DFT results

amorphous Hf0.53La0.24Ta0.16Ti0.07O1.96
functional: r2SCAN
remark: a learned potential made the glass
static dielectric constant: 20.747

amorphous Al0.82Zr0.18O1.59
functional: r2SCAN
remark: a learned potential made the glass
static dielectric constant: 12.159

amorphous In0.71Zn0.29O1.35
functional: r2SCAN
remark: a learned potential made the glass
static dielectric constant: 15.562

amorphous Ge0.3As0.35Se0.35
functional: r2SCAN
remark: a learned potential made the glass
static dielectric constant: 15.269

amorphous Ga47Zn27Al14In12 oxide
functional: r2SCAN
remark: a learned potential made the glass
static dielectric constant: 11.257

amorphous Si0.66Mg0.34O1.66
functional: r2SCAN
remark: a learned potential made the glass
static dielectric constant: 5.618

amorphous As18S82
functional: r2SCAN
remark: a learned potential made the glass
static dielectric constant: 6.10

amorphous Zr0.55Nb0.25Al0.2O2.025
functional: r2SCAN
remark: a learned potential made the glass
static dielectric constant: 20.280

amorphous SiBZrOxNy (Si:B:Zr = 70:24:6, O:N = 78:22)
functional: r2SCAN
remark: a learned potential made the glass
static dielectric constant: 4.846